{"compound": "Rb3AlP2", "space_group": "Ibam", "method": "r2SCAN", "volume of the conventional unit cell (Z = 4) [Å³]": 768.5}
{"compound": "alpha-Ga₂O₃", "space_group": "R3̄c, no. 167", "method": "r2SCAN", "unit-cell volume (hexagonal axes, Z = 6) [Å³]": 291.5, "volume per atom [Å³]": 9.716}
{"compound": "In₃Al₃Sb₂As₄", "space_group": "P3m1, no. 156", "method": "r2SCAN+D4", "unit cell volume (12 atoms) [Å³]": 330.3}
{"compound": "Co₂ZnSi", "space_group": "P4/mmm, no. 123", "method": "r2SCAN", "volume of the conventional unit cell [Å³]": 43.56, "number of formula units Z": 1}
{"compound": "HfZr₅Ga₃O₃", "space_group": "Cm, no. 8", "method": "r2SCAN", "volume of the unit cell [Å³]": 379.0, "number of atoms in the cell": 24, "volume per atom [Å³]": 15.79}
{"compound": "LiY2Ir", "space_group": "Fm-3m", "method": "r2SCAN", "cell volume V (Z = 4) [Å³]": 335.7}
{"compound": "GaSb-I", "method": "r2SCAN+D4", "volume of the conventional unit cell (8 atoms) [Å³]": 227.5}
{"compound": "Hf₃MnPd₁₂", "space_group": "P4/mmm, no. 123", "method": "MACE-MPA-0 (machine-learned potential)", "cell volume (Z = 1) [Å³]": 256.3}